{"compound": "monoclinic KSc(SeO4)2", "space_group": "#12", "method": "r2SCAN + SOC", "hole-band spin splitting [meV]": 0.00, "k-linear spin-splitting coefficient of the valence band [eV Å]": 0.00, "spin-orbit-induced spin splitting in the conduction band [meV]": 0.00, "conduction-band spin-splitting constant α [eV Å]": 0.00}
{"compound": "orthorhombic ScAgAl3", "space_group": "#65", "system": "(110) slab", "method": "r²SCAN", "electron work function [eV]": 4.08}
{"compound": "tetragonal ScAu4", "space_group": "#87", "system": "uniaxially strained by +2.4% along [110], zero transverse strain", "method": "GGA-PBEsol", "remark": "without LO-TO splitting", "highest Γ-point phonon frequency [cm-1]": 215}
{"compound": "hexagonal ZrTiCSe", "space_group": "#186", "method": "r²SCAN", "N(EF) [per eV per atom]": 0.23}
{"compound": "hexagonal V2AlN", "space_group": "#194", "system": "(11-20) slab, 7.1 Å thick film", "method": "HSE", "electronic density of states near the Fermi level (within about 0.2 eV) [states/eV per atom]": 0.458}
{"compound": "ZnVP2O7", "space_group": "P-1", "method": "r2SCAN+U", "shear elastic modulus [GPa]": 59.1, "Young's modulus of elasticity [GPa]": 154, "Poisson's ratio σ": 0.30, "volumetric mass density [g/cm³]": 3.95, "B [GPa]": 125, "universal anisotropy index A^U": 1.1}
{"compound": "triclinic In4Sn4Bi3", "space_group": "#2", "method": "r2SCAN+rVV10", "Bader partial charge averaged over In sites [e]": 0.13, "Bader partial charge averaged over Sn sites [e]": -0.02, "Bader partial charge averaged over Bi sites [e]": -0.15}
{"compound": "trigonal CaPdTeO6", "space_group": "#163", "system": "negative charge carriers (e⁻)", "method": "HSE06 + SOC", "thermopower S with 1e+18 carriers/cm³ at 600 K [uV/K]": -825, "thermopower S with 1e+19 carriers/cm³ at 600 K [uV/K]": -626, "thermopower S with 1e+20 carriers/cm³ at 600 K [uV/K]": -428, "thermopower S with 1e+21 carriers/cm³ at 600 K [uV/K]": -226}
{"compound": "monoclinic K4NiO4", "space_group": "#12", "method": "PET-OMat-S (machine-learned potential)", "lowest optical phonon frequency at Γ (imaginary shown as negative) [cm-1]": 99.05}
{"compound": "triclinic Mn13Fe11O32", "space_group": "#2", "method": "r2SCAN+U", "ΔEf [eV atom⁻¹]": -1.89}
{"compound": "tetragonal ScFeGa5", "space_group": "#123", "method": "r²SCAN", "mean-field ordering temperature [K]": 984, "magnon energy bandwidth [meV]": 347}
{"compound": "orthorhombic NOF", "space_group": "#19", "method": "rVV10", "lowest optical phonon frequency at Γ (imaginary shown as negative) [cm-1]": 42.32}
{"compound": "Heusler NbNi2Ga", "space_group": "Fm-3m", "system": "Hf substituting for Nb, 1 in 8", "method": "PET-OMat-S (machine-learned potential)", "substitutional energy [eV]": -0.92}
{"compound": "monoclinic Ag2TiS3", "space_group": "#9", "method": "r²SCAN", "volumetric mass density [g/cm³]": 4.399, "average nearest-neighbor distance [Å]": 2.343, "a-axis length [Å]": 6.760, "unit cell dimension b [Å]": 12.20, "c-axis lattice parameter [Å]": 6.898, "β (conventional cell) [°]": 107.3}
{"compound": "rhombohedral BaHfBi2", "space_group": "#166", "method": "PET-OMat-S (machine-learned potential)", "lowest optical phonon frequency at Γ (imaginary shown as negative) [cm-1]": 70.20}
{"compound": "monoclinic Tl2HfSe3", "space_group": "#11", "system": "bromine-for-selenium substitution (Br_Se), at (0.13, 0.25, 0.69) on a 2e lattice site", "method": "HSE", "(+/0) charge transition level above the VBM [eV]": 1.01, "(+/0) charge transition level below the CBM [eV]": 0.01}
{"compound": "tetragonal Sc4Ti4Si3Ge", "space_group": "#107", "method": "PET-OMAD-S (machine-learned potential)", "volume per atom [Å³/atom]": 17.7}
{"compound": "rhombohedral Na3PdSc3O8", "space_group": "#166", "method": "r²SCAN", "volume per atom [Å³/atom]": 12.2}
{"compound": "tetragonal ScGeSbO6", "space_group": "#102", "method": "r2SCAN + SOC", "hole-band spin splitting [meV]": 0.00, "spin-orbit-induced spin splitting in the conduction band [meV]": 0.00}
{"compound": "orthorhombic CsCd2F5·2H2O", "space_group": "#71", "system": "(010) slab", "method": "r2SCAN+rVV10", "surface formation energy [J/m²]": 0.41}
{"compound": "La3Au2Ge2", "space_group": "C2/m", "method": "r²SCAN", "unscreened free-electron (Drude) plasma energy [eV]": 2.83, "smallest eigenvalue of the unscreened plasma frequency tensor [eV]": 2.38, "position of the lowest plasmon resonance [eV]": 12.31, "solar-weighted absorptance of an optically thick sample [%]": 49, "luminous transmittance of a 10 nm thick film [%]": 29, "energy width ΔE of the hyperbolic window [eV]": 0.00}
{"compound": "tetragonal FePdAu", "space_group": "#107", "method": "r²SCAN", "CIELAB lightness": 81, "CIE 1976 a* coordinate": -1, "CIELAB yellow-blue coordinate b*": 3, "chroma C*": 3}
{"compound": "hexagonal LaAu5", "space_group": "#191", "method": "SCAN+rVV10", "volume per atom [Å³/atom]": 20.3}
{"compound": "La11Y5O24", "space_group": "C2", "system": "holes", "method": "r2SCAN + SOC", "thermopower S with 1e+18 carriers/cm³ at 900 K [uV/K]": 772, "thermopower S with 1e+19 carriers/cm³ at 900 K [uV/K]": 574, "thermopower S with 1e+20 carriers/cm³ at 900 K [uV/K]": 377, "thermopower S with 1e+21 carriers/cm³ at 900 K [uV/K]": 190}